First-principles data

crystal  functional  remark  hole injection barrier [eV]
amorphous B₀.₈Ti₀.₂O₁.₆/4H-SiC interface  r2SCAN with hybrid band edges  a learned potential made the glass  2.934
Ti₃Nb gate on amorphous HfO₂  r2SCAN with HSE06 band edges  a learned potential made the glass; doubtful  4.252